DFT results

Compound	Space group	Case	Theory	Remark	Result
BeZnSe2	No. 8	T = 300 K	DFT-r2SCAN	-	cubic anharmonicity of the forces at classical thermal amplitudes as a percentage of the harmonic term 19; percentage share of four-phonon interactions in the scattering of heat-conducting phonons 8; wave-like tunneling share of κL in percent 0.00
KGeBi	No. 160	in the KGeSb lattice	WC	doubtful: the gap is so narrow that the bands may be crossed or inverted	calculated minimum direct band gap 0.123 eV
Ag2HgSnS4	Pmn21	-	r2SCAN+rVV10	-	minimum site-exchange energy of two unlike atoms 0.17 eV
Ga3Ti3C(111) slab	No. 227	-	DFT-r2SCAN	-	surface energy 1.38 J/m^2
CsCl-type YAg(111)/trigonal Sb2Te(0001) interface	-	-	r2SCAN+rVV10	-	interfacial work of separation 2.70 J/m^2; shortest distance across the interface 2.96 Å; ΔΦ (film relative to the substrate) -1.82 eV
CuLa2Ca2Sb4S12	No. 1	-	DFT-r2SCAN	-	atomic volume 23.7 Å3/atom
osmium contact to gallium antimonide (110)	-	-	r2SCAN with HSE06 band edges	this method failed a lab check: a barrier's change between two contacts on one III–V crystal; this method failed a lab check: a barrier's change between two nitrides or other such compounds on Si or Ge	n-type barrier height 0.136 eV; p-type barrier height 0.401 eV
Au4Rh(100) slab	No. 87	9.5 Å thick film	HSEsol	-	calculated bandgap 0.00 eV